Within r2SCAN+rVV10, K2Pb2TeS2 [C2/m] is found to have a me* (14° from [001]) of 0.29 m0, a mn* at 14° to the bc-plane normal of 0.68 m0 and an effective mass of electrons along the crystallographic b axis of 1.1 m0.

Within r2SCAN meta-GGA, orthorhombic Mg4N2S [Cmcm] is found to have a DOS effective mass md* of the conduction band of 0.23 m0, a NC (300 K) of 2.7e+18 cm⁻³, an energy difference between the first and second conduction bands of 0.10 eV, a hole effective mass of 1.0 m0, a density of states effective mass of holes of 3.5 m0 and a valence band effective density of states Nv at room temperature of 1.6e+20 cm⁻³.

Al4BiAsSb2 [R3m] was studied in HSE06 hybrid DFT, where its cell volume per atom equals 28 Å³/atom.

Within HSE06 hybrid DFT, trigonal YSc3C2Se2 [P3m1] (in the YSc3C2S2 lattice) is found to have a calculated bandgap of 0.0 eV.

orthorhombic tungsten diphosphide (WP2) [Cmc21] was studied in HSE06 with spin–orbit coupling, where its thermopower of the undoped material at room temperature assuming DOS-proportional scattering equals -1 μV/K, its thermopower of the undoped material at 600 K assuming DOS-proportional scattering equals -34 μV/K and its thermopower of the undoped material at 900 K assuming DOS-proportional scattering equals -54 μV/K.

Within HSE06 hybrid DFT, trigonal AsPoBr [P3m1] is found to have a calculated lowest direct bandgap of 0.50 eV, a bandgap calculated with spin–orbit coupling (SOC) of 0.11 eV and a calculated lowest direct bandgap including spin-orbit interaction of 0.13 eV.

ZrTa2S6 [C2/m] was studied in r2SCAN+rVV10, where its cell volume per atom equals 20 Å³/atom.

orthorhombic Ba3Ag3Al8 [Immm] was studied in r2SCAN meta-GGA, where its L* value equals 79, its CIE a* equals 2, its b* (CIELAB color) equals -3 and its CIE 1976 a,b chroma equals 4.

Within r2SCAN meta-GGA, V4AlC2As [P-6m2] is found to have an EFG Vzz (As) of -11.2 ×10²¹ V/m², a ηQ(As) of 0.00, an As quadrupolar coupling constant CQ (absolute value) of 84.2 MHz and a highest zero-field quadrupole resonance frequency of the As nuclei of 42.1 MHz.

Within r2SCAN meta-GGA, monoclinic MgHf2Nb3N6 [C2/m] is found to have a Hf 5d PDOS at EF (states/eV/Hf atom) of 0.16, a Nb 4d PDOS at EF (states/eV/Nb atom) of 0.90 and a N 2p PDOS at EF (states/eV/N atom) of 0.13.

Within r2SCAN+U and HSE06, tetragonal CrHfNbO6 [P42nm] (remark: signs depend on the cell's orientation) is found to have a piezoelectric polarisation per unit strain, e15 of -0.25 C m⁻², a piezoelectric polarisation per unit strain, e31 of -0.38 C m⁻² and a piezoelectric polarisation per unit strain, e33 of -0.24 C m⁻².

Within r2SCAN+DMFT at 600 K with a fixed double counting, paramagnetic, tetragonal Fe5Sn7 [I4mm] is found to have a PM-state E_gap (DMFT) of 0.0 eV, a max. local √⟨m_z²⟩ (DMFT) of 2.22 μ_B and a DMFT local moment m_loc on long timescales of 1.57 μ_B.

Im-3 CoSb3(110) on P-4m2 CdZnTe2(100) [zincblende (110)] was studied in r2SCAN+rVV10 with HSE06 band edges, where its barrier height for holes going from CoSb3 to CdZnTe2 equals 0.77 eV.

Within r2SCAN meta-GGA, Co23B6 [Fm-3m] is found to have a net spin moment of 1.2 μB/atom.

Within r2SCAN with spin–orbit coupling, hole transport in rhombohedral BaCa2V2O8 [R-3] (remark: The holes are so heavy that they may hop rather than move in bands, which the calculation assumes) is found to have a thermopower at room temperature for a doping level of 1e+18 cm⁻³ of 823 μV/K, a thermopower at room temperature for a doping level of 1e+19 cm⁻³ of 625 μV/K, a thermopower at room temperature for a doping level of 1e+20 cm⁻³ of 426 μV/K and a thermopower at room temperature for a doping level of 1e+21 cm⁻³ of 228 μV/K.

Within r2SCAN meta-GGA, tetragonal WFe4Al5 [P4/mmm] is found to have a resistivity–mean free path product along the worst axis of 27.7 ×10⁻¹⁶ Ω m².